First-principles data

Q: What does r2SCAN+rVV10 give for orthorhombic BaGdCuSe3 (Cmcm, #63) (at 600 K)?
A: The single-grain lattice thermal conductivity κl (a axis, 100 nm grain) is 1.3 W m-1 K-1, the b-axis lattice thermal conductivity of a single 100 nm grain is 0.59 W m-1 K-1 and the c-axis lattice thermal conductivity of a single 100 nm grain is 0.73 W m-1 K-1.

Task: estimate the r2SCAN+U result for trigonal BiCoRuO6 (P312, #149) (at 600 K) (remark: metallic, and in good metals electrons carry most of the heat; the lattice part leaves out scattering by electrons, so may be too high).
Answer: single-grain lattice thermal conductivity κl (a axis, 100 nm grain) 2.4 W m-1 K-1, b-axis lattice thermal conductivity of a single 100 nm grain 2.4 W m-1 K-1 and c-axis lattice thermal conductivity of a single 100 nm grain 1.9 W m-1 K-1

Q: What does r2SCAN give for tetragonal CdBeO2 (I-42d, #122) (at 300 K)?
A: The single-grain lattice thermal conductivity κl (a axis, 100 nm grain) is 5.4 W m-1 K-1, the b-axis lattice thermal conductivity of a single 100 nm grain is 5.4 W m-1 K-1 and the c-axis lattice thermal conductivity of a single 100 nm grain is 4.6 W m-1 K-1.

Q: What does r2SCAN give for orthorhombic CaZn2Ti2O7 (Imm2, #44) (at 600 K)?
A: The single-grain lattice thermal conductivity κl (a axis, 100 nm grain) is 3.6 W m-1 K-1, the b-axis lattice thermal conductivity of a single 100 nm grain is 2.2 W m-1 K-1 and the c-axis lattice thermal conductivity of a single 100 nm grain is 2.5 W m-1 K-1.

Q: What does r2SCAN+U give for Ca2VO3 (Immm) (at 600 K)?
A: The single-grain lattice thermal conductivity κl (a axis, 100 nm grain) is 7.6 W m-1 K-1, the b-axis lattice thermal conductivity of a single 100 nm grain is 6.3 W m-1 K-1 and the c-axis lattice thermal conductivity of a single 100 nm grain is 5.7 W m-1 K-1.

Q: What does r2SCAN give for PbTi2O6 (C2/m) (at 300 K)?
A: The single-grain lattice thermal conductivity κl (a axis, 100 nm grain) is 3.1 W m-1 K-1, the b-axis lattice thermal conductivity of a single 100 nm grain is 5.7 W m-1 K-1 and the c-axis lattice thermal conductivity of a single 100 nm grain is 3.4 W m-1 K-1.

Q: What does r2SCAN+rVV10 give for rhombohedral GeSe (R-3m, #166) (at 300 K)?
A: The single-grain lattice thermal conductivity κl (a axis, 100 nm grain) is 5.5 W m-1 K-1, the b-axis lattice thermal conductivity of a single 100 nm grain is 5.5 W m-1 K-1 and the c-axis lattice thermal conductivity of a single 100 nm grain is 0.52 W m-1 K-1.

Q: What does r2SCAN give for tetragonal ordered CuGa0.5Al0.5Se2 (I-42m, #121) (at 600 K)?
A: The single-grain lattice thermal conductivity κl (a axis, 100 nm grain) is 2.0 W m-1 K-1, the b-axis lattice thermal conductivity of a single 100 nm grain is 2.0 W m-1 K-1 and the c-axis lattice thermal conductivity of a single 100 nm grain is 1.4 W m-1 K-1.